{"formula": "Hf5Ni", "sg": "P4/mmm", "case": "cell parameters taken from Hf5Pd", "xc": "r2SCAN meta-GGA", "lowest optical phonon at the zone centre (negative if imaginary) [cm⁻¹]": 46.67}
{"formula": "CeMo2O8", "sg": "P-3m1", "xc": "r2SCAN+rVV10", "distance to the next valence band [eV]": 0.00}
{"formula": "ZrCu2", "sg": "Cmcm", "xc": "r2SCAN meta-GGA", "quadrupole coupling size (Cu) [MHz]": 19.8, "highest NQR line (Cu) [MHz]": 9.91}
{"formula": "Na2PdS2", "sg": "Cmc21", "xc": "r2SCAN shifted to the HSE06 gap", "calculated onset above band gap [eV]": 0.59, "onset of direct absorption at 10 per μm [eV]": 2.76, "direct absorption at 589 nm [per μm]": 0.00, "efficiency of an ideal solar cell 0.5 μm thick by direct absorption [%]": 7.6}
{"formula": "As2Sb2Se3Te3", "sg": "Pm", "xc": "r2SCAN meta-GGA", "volume [Å³/atom]": 28.0}
{"formula": "RbZn4AsP2", "sg": "P4/mmm", "xc": "r2SCAN meta-GGA", "field gradient Vzz (P) [×10²¹ V/m²]": -1.86, "field gradient's asymmetry (P)": 0.00}
{"formula": "CaFeCoC2", "sg": "I-4m2", "case": "B substituting for C, 10% B", "xc": "r2SCAN meta-GGA", "density of states within about 0.4 eV of the Fermi level [states/eV per atom]": 0.394}
{"formula": "NbV2Mo", "sg": "P4/mmm", "xc": "PET-OMAD-S (machine-learned potential)", "lowest optical phonon at the zone centre (negative if imaginary) [cm⁻¹]": 123.3}